At the MACE-MPA-0 (machine-learned potential) level, Pd2Ru2GeSi (P-6m2, hexagonal) shows a conventional cell volume of 83.54 Å³ and a number of atoms in the cell of 6.
According to rSCAN, LaPd2Al (R-3m) has a conventional cell volume (hexagonal axes) of 251.2 Å³ and a number of formula units Z of 3.
At the r²SCAN level, Cu2NbO3 (C2/m, monoclinic) shows a conventional cell volume (24 atoms) of 292.6 Å³.
According to optB88-vdW, MnFe3 (Cmmm, orthorhombic) has a conventional cell volume (8 atoms) of 90.00 Å³.